First-principles data

Crystal	Space group	System	Method	Remark	Result
NaCuMnTeSe	P3m1	1 + 1 superlattice	BEEF-vdW	doubtful: the gap is so narrow that the bands may be inverted	conduction-band effective mass 0.09 m₀
AgIn3Sb2Te2	P-4m2	-	HSE06+SOC	-	ratio of electrical conductivity to relaxation time at 300 K without doping 0.0046 ×10¹⁸ per Ω m s; ratio of electrical conductivity to relaxation time at 600 K without doping 0.16 ×10¹⁸ per Ω m s; ratio of electrical conductivity to relaxation time at 900 K without doping 0.62 ×10¹⁸ per Ω m s